Computed values

HSE12 gives PdAl2 (Fm-3m) (+2.25% shear strain between [110] and [001]) a density of states within about 0.2 eV of the Fermi level of 0.311 states/eV per atom, a mean Fermi velocity of 13.08 10⁵ m/s, an energy relative to the unstrained cell of 1.509 meV/atom and a shear stress of 1.128 GPa. r²SCAN gives Li$_2$PbPuSe$_4$ (#10) an electron density of states mass of 14 m_e, an effective density of conduction states at 300 K of 1.3e+21 per cm³, a distance to the next conduction band of its spin of 0.00 eV, a hole mass of 0.93 m_e, a hole density of states mass of 2.7 m_e and an effective density of valence states at 300 K of 1.1e+20 per cm³. r2SCAN with HSE06 band edges gives a missing silver atom (v$_{\mathrm{Ag}}$) in La$_3$AgSiSe$_7$ (#173) (Δμ at the growth limit of lowest defect ΔH$_f$) a formation energy with Fermi level at valence band top (charge 0) of 0.48 eV and a formation energy with Fermi level at valence band top (charge -1) of 1.05 eV. r²SCAN predicts that Hf$_2$CrAl$_3$ (#194) has an energy of formation of -0.42 eV per atom. r²SCAN gives the (02$\bar{2}$1) surface plane of Ir$_3$Se$_8$ (#148) (terminated by 3 Se, with Se beneath) a work function of 5.65 eV. r2SCAN+U gives vanadium(IV) oxyfluoride (#1) an elastic constant (C44) of 60.3 GPa, an elastic constant (C55) of 61.1 GPa, an elastic constant (C66) of 57.0 GPa, an elastic constant (C14) of -25.6 GPa, an elastic constant (C15) of 2.3 GPa and an elastic constant (C16) of -2.8 GPa. r2SCAN and r2SCAN+rVV10 gives MgHgCd2S4 (I-42m) an electronic permittivity of 5.50, an ionic permittivity of 4.53, a refractive index of 2.34, a birefringence of 0.012, a reflectance below the gap of 0.162 and an electronic polarisability of 28.0 Å³ per formula unit. r2SCAN+rVV10 gives TmNiSb(100) covered by ScAs(100) a shortest distance across of 2.44 Å and an interface dipole of 0.54 eV. r²SCAN gives Ti3AuN (Pm-3m) a density of 8.44 g/cm³. r²SCAN predicts that Ta$_3$NbMn$_2$ (#123) has a mean Bader basin volume (Ta) of 16.0 Å³, a mean Bader basin volume (Nb) of 16.5 Å³ and a mean Bader basin volume (Mn) of 14.2 Å³. r²SCAN gives Sr$_2$Si$_2$O$_5$(OH)$_2$·H$_2$O (#43) a vibrational free energy (50 K) of 136 meV/atom, a vibrational free energy (100 K) of 134 meV/atom, a vibrational free energy (200 K) of 127 meV/atom, a vibrational free energy (298 K) of 114 meV/atom, a vibrational free energy (600 K) of 47 meV/atom and a vibrational free energy (1000 K) of -89 meV/atom. r2SCAN with HSE06 band edges gives a substitutional chlorine impurity at the oxygen site (Cl$_{\mathrm{O}}$) in dilithium peroxide (#189) (2e site (0, 0, 0.31)) a transition level above valence band (+1/0) of 1.02 eV, a transition level below conduction band (+1/0) of 3.20 eV, a transition level above valence band (0/-1) of 1.54 eV and a transition level below conduction band (0/-1) of 2.69 eV. r²SCAN gives KNiPaS$_4$ (#2) a distance to the next valence band of its spin of 0.03 eV. r2SCAN+rVV10 with HSE06 band edges predicts that 1L PdS$_2$ supported on Ti$_2$CCl$_2$ (remark: this method failed a lab check: a barrier's change between two contacts, against spectra) has an electron barrier of 0.722 eV and a hole barrier of 1.515 eV. r2SCAN+rVV10 predicts that 79Ta$_2$O$_5$-21Ga$_2$O$_3$ glass (mol%) (remark: a learned potential made the glass) has a harmonic heat capacity (500 K) of 0.371 J/(g K) and a harmonic heat capacity (600 K) of 0.385 J/(g K). r2SCAN + SOC predicts that holes in B2AsP (I-42d) has a Seebeck coefficient at 300 K (doping 1e+18 per cm³) of 467 μV/K, a Seebeck coefficient at 300 K (doping 1e+19 per cm³) of 277 μV/K, a Seebeck coefficient at 300 K (doping 1e+20 per cm³) of 123 μV/K and a Seebeck coefficient at 300 K (doping 1e+21 per cm³) of 35 μV/K. r²SCAN gives the (100) surface of BaPdP (I41md) (4.4 Å film) a work function of 1.92 eV. r²SCAN predicts that yttrium oxide fluoride (#14) has an energy above hull of 6 meV/atom, a cohesive energy of 6.82 eV/atom and a density of 4.84 g/cm³. In experiments on YOF (rhombohedral, R-3m), the density is 5.23 g/cm³ (powder, X-ray density, X-ray diffraction). r2SCAN+rVV10 gives Cs$_2$TiP$_2$ (#72) a distance to the next valence band of 0.79 eV. r²SCAN predicts that zinc metaborate (#15) has a mean on site force constant (Zn) of 146 N/m, a mean on site force constant (B) of 505 N/m and a mean on site force constant (O) of 386 N/m. r²SCAN predicts that NaBaAgSnSe$_4$ (#82) has a lowest optical phonon at the zone centre (negative if imaginary) of 31.12 cm⁻¹. r²SCAN predicts that RbMgScO$_3$ (#63) has a mean Bader charge (Rb) of 0.79 e, a mean Bader charge (Mg) of 1.75 e, a mean Bader charge (Sc) of 2.00 e and a mean Bader charge (O) of -1.51 e. r²SCAN predicts that Er$_2$Au$_2$In (#127) (remark: 4f levels left out) has a calculated band gap with spin-orbit coupling of 0.00 eV. r²SCAN predicts that Ga3InNAs3 (Amm2) (remark: without LO-TO splitting) has a top optical phonon of 452 cm⁻¹.